Computed values

- CaLaFeTaO$_{6}$ [Pc]: Boltzmann equation in r2SCAN+U (remark: without scattering by spins) ratio of κ$_{ph}$ along the most conductive direction to that along the least conductive (300 K, Boltzmann equation, r²SCAN+U) 1.33, r2SCAN+U phonon thermal conductivity at room temperature in the direction of poorest heat conduction 2.51 W/m-K, average lattice thermal conductivity at room temperature from the Boltzmann transport equation with r2SCAN+U 2.88 W/m-K
- ordered inverse spinel manganese orthotitanate: Boltzmann equation in r2SCAN+U (remark: without scattering by spins) ratio of κ$_{ph}$ along the most conductive direction to that along the least conductive (300 K, Boltzmann equation, r²SCAN+U) 1.05, minimum over directions of the lattice thermal conductivity κ$_{l}$ at room temperature from Boltzmann transport using r2SCAN with a Hubbard U correction 6.91 W/m-K, average lattice thermal conductivity at room temperature from the Boltzmann transport equation with r2SCAN+U 7.03 W/m-K, average lattice thermal conductivity at room temperature for a grain size of 50 nm (r2SCAN+U) 3.1 W/m-K